DFT results

Co3NiSi8 [Pm-3m], +1.5% biaxial strain in the (110) plane by HSE06 → density of states within about 0.4 eV of the Fermi energy 0.249 states/eV per atom, E_strain 4.164 meV atom⁻¹, ⟨σ_∥⟩ (tension positive) 3.779 GPa
Sc4Zr2ZnGaC2 [I4/mmm] by PET-MAD-S 1.6 (machine-learned potential) (remark: doubtful: the cell and its end members may not have kept one structure) → mixing enthalpy with respect to P4/mmm Sc2ZrGaC and P4/mmm Sc2ZrZnC -2.760 meV atom⁻¹
chalcopyrite-type ZnSnP2(213) surface by r2SCAN (remark: may be polar) → surface energy γ 1.0 J m-2
SrCoMoN3 [P2_1/m] by r2SCAN → ρ_calc 5.58 g/cm^3, energy above the lowest-energy combination of other phases 105 meV atom⁻¹, atomisation energy per atom 4.99 eV atom⁻¹, electronic density of states at the Fermi level N(E_F) 0.28 per eV per atom